## W3Te (space group P4/nmm)
r2SCAN results
total spin moment: 0.00 μB/formula unit

## VW4S9Te (space group R3m)
rev-vdW-DF2 results
remark: another spin order may be lower
total spin moment: 0.74 μB/formula unit